{"formula": "ilmenite-type ZnTiO3", "sg": "R-3", "case": "+0.75% uniaxial strain along [0001]", "xc": "DFT-PBEsol", "static permittivity": 26.3, "experiment": "unstrained ZnTiO3 (R-3): static permittivity = 19 (microwave dielectric resonator)"}
{"formula": "BaZnPF", "sg": "P4/nmm", "xc": "DFT (r2SCAN)", "static permittivity": 15.9}